At the r2SCAN+U+rVV10 level, Mn₃H₁₃P₇O₁₇ (P1, #1) shows an exfoliation energy of 6.1 meV/Å².